Crystal & Symmetry & Functional & Isotropic Eliashberg T$_{c}$ (r2SCAN) [K] \\
\hline
MoZn$_{2}$ & P6$_{3}$/mmc, hexagonal & isotropic Eliashberg theory in r²SCAN & 1.9 \\